Simulation summary

Crystal, Space group, Functional, DOS near EF (about ±0.4 eV) [states/eV per atom]
TiAg₂Al₉, #123, PBEsol, 0.416